Crystal & Space group & Theory & Result \\
\hline
rhombohedral ordered Mg$_{0.25}$Cd$_{0.75}$Te & No. 160 & r2SCAN & theoretical band-gap energy 1.46 eV \\
trigonal YMgCu$_{2}$Ge$_{2}$ & No. 164 & r2SCAN & bulk modulus B 93 GPa \\
rhombohedral ordered Cs$_{2}$K$_{0.5}$Li$_{0.5}$GaF$_{6}$ & No. 166 & HSE06 & theoretical E$_{g}$ (direct) 8.69 eV; theoretical E$_{gap}$ with SO coupling 8.69 eV \\
hexagonal YInCO & No. 186 & SevenNet-l3i5 (machine-learned potential) & E$_{form}$ -1.16 eV per atom \\